r²SCAN predicts that LiSr2Pt4Ge3 in P-4m2 has an E_above_hull of 0.0 meV per atom, an atomisation energy per atom of 4.82 eV atom⁻¹, a DOS at EF of 0.47 per eV per atom, a γ_band of 11.1 mJ/(mol K²), a D_calc of 10.12 g/cm3 and a formation energy per atom including spin-orbit coupling of -0.840 eV atom⁻¹.
r²SCAN gives Ta4Cu2N in Fd-3m an E_above_hull of 0.0 meV per atom, an atomisation energy per atom of 6.84 eV atom⁻¹, a DOS at EF of 0.48 per eV per atom, a γ_band of 7.91 mJ/(mol K²), a D_calc of 14.67 g/cm3 and a formation energy per atom including spin-orbit coupling of -0.499 eV atom⁻¹.
r²SCAN gives Cr2Pd9In in P4/mmm an E_above_hull of 10 meV per atom, an atomisation energy per atom of 4.12 eV atom⁻¹, a DOS at EF of 1.04 per eV per atom, a γ_band of 29.4 mJ/(mol K²) and a D_calc of 10.75 g/cm3.
r²SCAN predicts that In3Sn5 in Pmmm has an E_above_hull of 146 meV per atom, an atomisation energy per atom of 2.79 eV atom⁻¹, a DOS at EF of 0.49 per eV per atom, a γ_band of 9.28 mJ/(mol K²), a D_calc of 7.22 g/cm3 and a formation energy per atom including spin-orbit coupling of 0.149 eV atom⁻¹.
r²SCAN gives FeCoP4 in P2/m an E_above_hull of 33 meV per atom, an atomisation energy per atom of 4.28 eV atom⁻¹, a DOS at EF of 0.13 per eV per atom, a γ_band of 1.80 mJ/(mol K²) and a D_calc of 5.15 g/cm3.
r²SCAN gives Mg8Rh2Cu in C2/m an E_above_hull of 52 meV per atom, an atomisation energy per atom of 2.82 eV atom⁻¹, a DOS at EF of 0.34 per eV per atom, a γ_band of 8.8 mJ/(mol K²) and a D_calc of 3.94 g/cm3.
r2SCAN+rVV10 predicts that RbHgSb in P6_3/mmc has an E_above_hull of 0.0 meV per atom, an atomisation energy per atom of 1.91 eV atom⁻¹, a DOS at EF of 0.03 per eV per atom, a γ_band of 0.21 mJ/(mol K²), a D_calc of 6.26 g/cm3 and a formation energy per atom including spin-orbit coupling of -0.483 eV atom⁻¹.
r²SCAN gives Pd6BP in P-31c an E_above_hull of 35 meV per atom, an atomisation energy per atom of 4.63 eV atom⁻¹, a DOS at EF of 0.42 per eV per atom, a γ_band of 8.00 mJ/(mol K²) and a D_calc of 9.79 g/cm3.